First-principles data

formula, symmetry, case, method, remark, result, experimental value
monoclinic Na2Np2HfS6, "C2/m, monoclinic", -, r²SCAN, -, effective mass of holes in the b direction 0.71 m_e; a-axis hole effective mass 0.72 m_e, -
tetragonal ordered SrRh2Sn1.5Ge0.5, "P-4m2, tetragonal", -, r²SCAN, -, interband ε2 at 0.5 eV 96; interband ε2 at 0.75 eV 51; interband ε2 at 1 eV 38; interband ε2 at 1.25 eV 30; interband ε2 at 1.5 eV 19; interband ε2 at 2 eV 11, -
cubic RuSe2, -, holes, r²SCAN + spin-orbit coupling, "The undoped crystal's own electrons and holes change the coefficient by 10 μV/K or more up to 10¹⁹ per cm³ at 600 K and up to 10²⁰ at 900 K, and the second set's often at heavier doping and lower temperature too. Those values, of which some even have their sign reversed, hang on the gap, and on giving electrons and holes the same relaxation time. r2SCAN usually makes a gap too narrow. HSE06 gives these bands a gap of 1.24 eV", maximum PF/τ at 300 K 34 ×10¹⁰ W/(m K² s); maximum PF/τ at 600 K 53 ×10¹⁰ W/(m K² s); maximum PF/τ at 900 K 58 ×10¹⁰ W/(m K² s), -
orthorhombic Fe2GeS4, "Pnma, orthorhombic", -, r²SCAN, -, site magnetic moment (max.) 3.39 μ_B; volume magnetization μ0M 0.00 T; energetic preference for ferromagnetism over the lowest-lying alternative ordering -84 meV per magnetic atom, "Fe2GeS4 (phase not stated): ordered moment 3.6 μB (for Fe, 4.2 K, Fe II site)"
C-type Pm2O3, -, -, r²SCAN, 4f levels left out, "band-gap shift per unit pressure 24.7 meV/GPa; theoretical bandgap volume deformation potential αV -3.40 eV; theoretical direct band gap deformation potential ∂Eg,dir/∂ln V -3.71 eV; bulk modulus (K) 137 GPa", -
cubic Zr3Ta3N, "Fd-3m, cubic", (111) surface plane, RPBE, -, energy of oxygen adsorption with the revised Perdew–Burke–Ernzerhof (RPBE) functional -3.08 eV, -
Sb(SeH)Se, Pnma, -, r²SCAN+rVV10, -, magnitude of CQ(H) 0.114 MHz; max. NQR freq. (H) 0.086 MHz, -
orthorhombic Zr4Ru3Pd, "Pmmm, orthorhombic", -, r²SCAN, -, elastic modulus c44 16.0 GPa; elastic modulus c55 57.2 GPa; elastic modulus c66 56.3 GPa, -
ZrNi6Ga6, Immm, -, r²SCAN, -, Zr 4d contribution to N(EF) in states per eV per Zr atom 0.99; Ni 3d contribution to N(EF) in states per eV per Ni atom 0.62; Ga 4s contribution to N(EF) in states per eV per Ga atom 0.034; Ga 4p contribution to N(EF) in states per eV per Ga atom 0.31, -
monoclinic SrAuO2, "C2/m, monoclinic", -, r²SCAN, -, hull distance 49 meV per atom; atomisation energy per atom 4.41 eV atom⁻¹; density 8.31 g/cm³; E_form (SOC) -1.696 eV atom⁻¹, -
orthorhombic CoB, "Pnma, orthorhombic", "(001) surface plane, top layer CoB, then CoB", r²SCAN, -, isotropic surface stress f (tensile positive) 2.1 N/m, -
monoclinic Hg2SICl, "C2/m, monoclinic", -, r²SCAN+rVV10, -, hull distance 64 meV per atom; atomisation energy per atom 1.89 eV atom⁻¹; density 6.64 g/cm³; E_form (SOC) -0.429 eV atom⁻¹, -
LuS (100) [Fm-3m]/Fe2B (211) [I4/mcm] interface, -, -, r²SCAN+rVV10, -, work of interfacial separation 2.47 J m⁻²; shortest distance across the interface 2.40 Å; contact potential Vc -2.26 eV, -
tetragonal ordered AlSb0.5As0.5, "P-4m2, tetragonal", "antimony-on-aluminum antisite, in the growth that favours it most", r²SCAN+rVV10 with HSE06 band edges, -, energy of defect formation with the Fermi level at the gap centre 1.62 eV, -
Pt3Mn on top of amorphous Al2O3, -, -, r²SCAN, a learned potential made the glass; this method failed a lab check: effective work function on HfO₂, EWF 5.178 eV, -
orthorhombic TaRh2, "Pnma, orthorhombic", -, r²SCAN, -, "Re εr at 633 nm wavelength 10; optical dielectric constant (imaginary part, 633 nm) 24", -
Y3TaO7, C2221, -, r²SCAN, -, mean vibrational wavenumber of the Y sublattice 183 cm⁻¹; mean vibrational wavenumber of the Ta sublattice 179 cm⁻¹; mean vibrational wavenumber of the O sublattice 422 cm⁻¹, -
orthorhombic GdAlO3, "Imma, orthorhombic", -, r²SCAN, -, main component Vzz of the EFG tensor at Gd -13.3 ×10²¹ V/m²; quadrupole asymmetry parameter for gadolinium 0.60; magnitude of CQ(Gd) 409 MHz; max. NQR freq. (Gd) 217 MHz; main component Vzz of the EFG tensor at Al -0.27 ×10²¹ V/m²; quadrupole asymmetry parameter for aluminum 0.47, -
tetragonal Mg14NiVO16, "P4/mmm, tetragonal", at 600 K, r²SCAN+U, -, cubic anharmonic force as a percentage of the harmonic force at classical thermal displacements 18; Γ_4ph as a percentage of Γ_total for heat-carrying phonons 9, -
ZrCuInGa, Pmmm, -, r²SCAN, -, elastic modulus c11 181 GPa; elastic modulus c12 79.4 GPa; elastic modulus c13 73.2 GPa; elastic modulus c22 192 GPa; elastic modulus c23 72.0 GPa; elastic modulus c33 176 GPa, -
cubic Nb6RhAu, "Pm-3, cubic", -, SevenNet-l3i5 (machine-learned potential), -, lowest optical phonon frequency at Γ (imaginary shown as negative) 73.01 cm⁻¹, -
HfRhAu2, Cmcm, -, r²SCAN, -, "resistivity × MFP, worst axis 22.3 ×10⁻¹⁶ Ω m²", -
trigonal KIrS2, "P-3m1, trigonal", -, WC, -, V/N 20.0 Å3/atom, -
orthorhombic LaIn2, "Imma, orthorhombic", "neutral lanthanum vacancy, La-rich", r²SCAN, -, ΔEf without atomic relaxation 2.77 eV; change in total magnetic moment -1.1 μ_B, -